Computed values

With r2SCAN+rVV10, we obtain for C10H24AlN3 in #2 a unit cell volume (76 atoms) of 588.2 Å³ and a volume per atom of 7.740 Å³.
Calculations on TaTlNa2Se4 in #121 with rev-vdW-DF2 yield a volume of the unit cell (16 atoms) of 443.3 Å³.
With optB88-vdW, we obtain for Al2InAu3 in #123 a unit-cell volume of 112.0 Å³ and a number of atoms in the cell of 6.
Calculations on K2Te7 in #167 with r2SCAN+rVV10 yield a conventional cell volume (hexagonal axes) of 1988 Å³ and a number of atoms in the cell of 54.
With DFT-PBE, we obtain for Zn2GaInNi4 in #47 a conventional cell volume of 105.7 Å³ and a number of formula units Z of 1.
Calculations on Mn2YSi2 in #139 with DFT-r2SCAN yield a unit cell volume of 158.0 Å³ and a number of formula units Z of 2.
Calculations on Cr2NiS4 in #227 with DFT-r2SCAN yield a cell volume of 940.2 Å³, a number of formula units Z of 8 and a volume per atom of 16.79 Å³.
With PET-OMat-S+D3(BJ) (machine-learned potential), we obtain for LaNaTe2 in #166 a unit-cell volume (hexagonal axes) of 396.0 Å³ and a number of atoms in the cell of 12.
With MACE-MPA-0 (machine-learned potential), we obtain for CoFeB2 in #26 a unit cell volume (Z = 2) of 61.88 Å³ and a volume per atom of 7.735 Å³.
Calculations on ordered Sn0.5Ge0.5 in #119 with DFT (LDA) yield a conventional cell volume of 88.11 Å³ and a number of atoms in the cell of 4.
With DFT-PBE, we obtain for Co6NiAg6Si2 in Fd-3m a conventional cell volume of 1705 Å³ and a number of atoms in the cell of 120.
With r2SCAN+rVV10, we obtain for Th3La2 in #139 a unit-cell volume of 324.7 Å³, a number of formula units Z of 2 and a volume per atom of 32.47 Å³.
Calculations on ordered Ga0.5Al0.25In0.25As0.75Sb0.25 in #8 with MACE-MPA-0 (machine-learned potential) yield a unit cell volume of 424.1 Å³ and a number of atoms in the cell of 16.
Calculations on β-Cr2N with MACE-MPA-0 (machine-learned potential) yield a unit cell volume (9 atoms) of 84.11 Å³ and a volume per atom of 9.346 Å³.
With DFT-PBEsol, we obtain for ordered Ga2CS0.5Se0.5 in #82 (remark: doubtful: two programs disagree under PBEsol) a cell volume (16 atoms) of 259.9 Å³.
Calculations on Ca2NiOsO6 in P21/c with DFT-r2SCAN yield a unit cell volume (20 atoms) of 225.0 Å³.